Computed values

Compound; Space group; Functional; Result
C6H8AgBF4N4; P-1, No. 2; r2SCAN + spin-orbit coupling; "magnitude of the valence-band spin splitting 0.00 meV; spin-splitting coefficient αVB 0.00 eV Å; SOC-induced conduction-band spin splitting 0.00 meV; conduction-band spin-splitting coefficient α 0.00 eV Å"
M-yttrium tantalate; C2/c, No. 15; r2SCAN + spin-orbit coupling; "magnitude of the valence-band spin splitting 0.00 meV; spin-splitting coefficient αVB 0.00 eV Å; SOC-induced conduction-band spin splitting 0.00 meV; conduction-band spin-splitting coefficient α 0.00 eV Å"
KAcO2; R-3m; r2SCAN + spin-orbit coupling; "magnitude of the valence-band spin splitting 0.00 meV; spin-splitting coefficient αVB 0.00 eV Å; SOC-induced conduction-band spin splitting 0.00 meV; conduction-band spin-splitting coefficient α 0.00 eV Å"
Li2Pd(OH)6; P-3; r2SCAN + spin-orbit coupling; "magnitude of the valence-band spin splitting 0.00 meV; spin-splitting coefficient αVB 0.00 eV Å; SOC-induced conduction-band spin splitting 0.00 meV; conduction-band spin-splitting coefficient α 0.00 eV Å"
C5H13Cl3N2Zn; P2_1, No. 4; r2SCAN + spin-orbit coupling; "magnitude of the valence-band spin splitting 5 meV; SOC-induced conduction-band spin splitting 0.00 meV"
C19H21NO3; P1, No. 1; r2SCAN + spin-orbit coupling; "magnitude of the valence-band spin splitting 0.00 meV; SOC-induced conduction-band spin splitting 0.00 meV"
La3LuZr4O14; R-3m; r2SCAN + spin-orbit coupling; "magnitude of the valence-band spin splitting 0.00 meV; spin-splitting coefficient αVB 0.00 eV Å; SOC-induced conduction-band spin splitting 0.00 meV; conduction-band spin-splitting coefficient α 0.00 eV Å"
LiAgRhF5; C2/c, No. 15; r2SCAN + spin-orbit coupling; "magnitude of the valence-band spin splitting 0.00 meV; spin-splitting coefficient αVB 0.00 eV Å; SOC-induced conduction-band spin splitting 0.00 meV; conduction-band spin-splitting coefficient α 0.00 eV Å"
Ba3Sb2O6; C2/m; r2SCAN + spin-orbit coupling; "magnitude of the valence-band spin splitting 0.00 meV; spin-splitting coefficient αVB 0.00 eV Å; SOC-induced conduction-band spin splitting 0.00 meV; conduction-band spin-splitting coefficient α 0.00 eV Å"
InSnF5; Immm, No. 71; r2SCAN + spin-orbit coupling; "magnitude of the valence-band spin splitting 0.00 meV; spin-splitting coefficient αVB 0.00 eV Å; SOC-induced conduction-band spin splitting 0.00 meV; conduction-band spin-splitting coefficient α 0.00 eV Å"
C10H16MgO14; P2/m, No. 10; r2SCAN + spin-orbit coupling; "magnitude of the valence-band spin splitting 0.00 meV; spin-splitting coefficient αVB 0.00 eV Å; SOC-induced conduction-band spin splitting 0.00 meV; conduction-band spin-splitting coefficient α 0.00 eV Å"
CsPF6; R-3m; r2SCAN + spin-orbit coupling; "magnitude of the valence-band spin splitting 0.00 meV; spin-splitting coefficient αVB 0.00 eV Å; SOC-induced conduction-band spin splitting 0.00 meV; conduction-band spin-splitting coefficient α 0.00 eV Å"
KAlCr2O8; P-3m1, No. 164; r2SCAN + spin-orbit coupling; "magnitude of the valence-band spin splitting 0.00 meV; spin-splitting coefficient αVB 0.00 eV Å; SOC-induced conduction-band spin splitting 0.00 meV; conduction-band spin-splitting coefficient α 0.00 eV Å"
Ra2H2S; P-3m1, No. 164; r2SCAN + spin-orbit coupling; "magnitude of the valence-band spin splitting 0.00 meV; spin-splitting coefficient αVB 0.00 eV Å; SOC-induced conduction-band spin splitting 0.00 meV; conduction-band spin-splitting coefficient α 0.00 eV Å"
Li2Ba3V2O7Cl4; C2/m, No. 12; r2SCAN + spin-orbit coupling; "magnitude of the valence-band spin splitting 0.00 meV; spin-splitting coefficient αVB 0.00 eV Å; SOC-induced conduction-band spin splitting 0.00 meV; conduction-band spin-splitting coefficient α 0.00 eV Å"
Ac2In(SH)S4; Cmc2_1, No. 36; r2SCAN + spin-orbit coupling; "magnitude of the valence-band spin splitting 2 meV; spin-splitting coefficient αVB 0.07 eV Å; SOC-induced conduction-band spin splitting 1 meV; conduction-band spin-splitting coefficient α 0.09 eV Å"
reznitskyite (CaMgVO4F); -; r2SCAN + spin-orbit coupling; "magnitude of the valence-band spin splitting 0.00 meV; spin-splitting coefficient αVB 0.00 eV Å; SOC-induced conduction-band spin splitting 0.00 meV; conduction-band spin-splitting coefficient α 0.00 eV Å"
LiLaGeO4; Pbcn, No. 60; r2SCAN + spin-orbit coupling; "magnitude of the valence-band spin splitting 0.00 meV; spin-splitting coefficient αVB 0.00 eV Å; SOC-induced conduction-band spin splitting 0.00 meV; conduction-band spin-splitting coefficient α 0.00 eV Å"
C12H17N3O2S; Pc, No. 7; r2SCAN + spin-orbit coupling; "magnitude of the valence-band spin splitting 0.00 meV; SOC-induced conduction-band spin splitting 0.00 meV"
Zn3PBr2F; Pm, No. 6; r2SCAN + spin-orbit coupling; "magnitude of the valence-band spin splitting 0.00 meV; SOC-induced conduction-band spin splitting 0.00 meV; conduction-band spin-splitting coefficient α 0.06 eV Å"
SrCuSbS3; P2_1/m, No. 11; r2SCAN + spin-orbit coupling; "magnitude of the valence-band spin splitting 0.00 meV; spin-splitting coefficient αVB 0.00 eV Å; SOC-induced conduction-band spin splitting 0.00 meV; conduction-band spin-splitting coefficient α 0.00 eV Å"
RbLiZrF6; P-31c, No. 163; r2SCAN + spin-orbit coupling; "magnitude of the valence-band spin splitting 0.00 meV; spin-splitting coefficient αVB 0.00 eV Å; SOC-induced conduction-band spin splitting 0.00 meV; conduction-band spin-splitting coefficient α 0.00 eV Å"
LiBaYBr6; P-31c, No. 163; r2SCAN + spin-orbit coupling; "magnitude of the valence-band spin splitting 0.00 meV; spin-splitting coefficient αVB 0.00 eV Å; SOC-induced conduction-band spin splitting 0.00 meV; conduction-band spin-splitting coefficient α 0.00 eV Å"
C4H10N4O2; C2/c, No. 15; r2SCAN + spin-orbit coupling; "magnitude of the valence-band spin splitting 0.00 meV; spin-splitting coefficient αVB 0.00 eV Å; SOC-induced conduction-band spin splitting 0.00 meV; conduction-band spin-splitting coefficient α 0.00 eV Å"
Na3Lu(CO3)3; Ama2, No. 40; r2SCAN + spin-orbit coupling; "magnitude of the valence-band spin splitting 0.00 meV; SOC-induced conduction-band spin splitting 0.00 meV"
Pd3(AsO4)2; P-1, No. 2; r2SCAN + spin-orbit coupling; "magnitude of the valence-band spin splitting 0.00 meV; spin-splitting coefficient αVB 0.00 eV Å; SOC-induced conduction-band spin splitting 0.00 meV; conduction-band spin-splitting coefficient α 0.00 eV Å"
LiBaMg2AlSi3O10F2; P1, No. 1; r2SCAN + spin-orbit coupling; "magnitude of the valence-band spin splitting 4 meV; SOC-induced conduction-band spin splitting 0.00 meV"
SrCaAsCl; R3m, No. 160; r2SCAN + spin-orbit coupling; "magnitude of the valence-band spin splitting 0.00 meV; SOC-induced conduction-band spin splitting 0.00 meV"
RbK2AsBr6; R3, No. 146; r2SCAN + spin-orbit coupling; "magnitude of the valence-band spin splitting 7 meV; spin-splitting coefficient αVB 0.09 eV Å; SOC-induced conduction-band spin splitting 8 meV; conduction-band spin-splitting coefficient α 0.09 eV Å"
Ca6P2NCl3; C2/m, No. 12; r2SCAN + spin-orbit coupling; "magnitude of the valence-band spin splitting 0.00 meV; spin-splitting coefficient αVB 0.00 eV Å; SOC-induced conduction-band spin splitting 0.00 meV; conduction-band spin-splitting coefficient α 0.00 eV Å"
C15H6BrF4N; P-1; r2SCAN + spin-orbit coupling; "magnitude of the valence-band spin splitting 0.00 meV; spin-splitting coefficient αVB 0.00 eV Å; SOC-induced conduction-band spin splitting 0.00 meV; conduction-band spin-splitting coefficient α 0.00 eV Å"
C15H18ClNO; P2_1, No. 4; r2SCAN + spin-orbit coupling; "magnitude of the valence-band spin splitting 0.00 meV; SOC-induced conduction-band spin splitting 0.00 meV"